DFT results

YAG (Al5Y3O12), Mg on the Y site
functional: DD-RSH-CAM
E(3+/2+) - E_VBM: 1.27 eV
E_CBM - E(3+/2+): 6.88 eV
E(2+/+) - E_VBM: 1.52 eV
E_CBM - E(2+/+): 6.63 eV
E(+/0) - E_VBM: 1.87 eV
donor ionization energy (+/0): 6.27 eV

ordered BaSe0.5S0.5 (space group R-3m, No. 166), Ba-site vacancy
functional: r2SCAN+rVV10 with HSE06 band edges
remark: further charges may be stable
E(4+/2+) - E_VBM: 0.04 eV
E_CBM - E(4+/2+): 2.86 eV
E(2+/−) - E_VBM: 0.66 eV
E_CBM - E(2+/−): 2.25 eV
E(−/2−) - E_VBM: 0.96 eV
E_CBM - E(−/2−): 1.94 eV

cubic BaF2, Sr on the Ba site
functional: HSE
E(+/0) - E_VBM: 0.67 eV
donor ionization energy (+/0): 8.09 eV
acceptor ionization energy (0/−): 8.54 eV
E_CBM - E(0/−): 0.23 eV

MgZnO2 (space group Pmc21), Li on Mg's site
functional: HSE
remark: further charges may be stable
E(+/0) - E_VBM: 0.41 eV
donor ionization energy (+/0): 3.45 eV
acceptor ionization energy (0/−): 0.76 eV
E_CBM - E(0/−): 3.10 eV